Simulation summary

According to r2SCAN+U+rVV10 shifted to the HSE06 gap, the manganese fluoride Mn2F7 (#2) has a photon energy at which the direct absorption coefficient reaches 1 μm⁻¹ of 4.23 eV, a calculated onset–gap separation (E_onset − E_gap) of 0.01 eV, a photon energy at which the direct absorption coefficient reaches 10 μm⁻¹ of 4.26 eV, a direct absorption coefficient at 589 nm of 0.00 per μm and an ideal solar cell efficiency for a 0.5 μm thick absorber with direct absorption only of 0.0 %.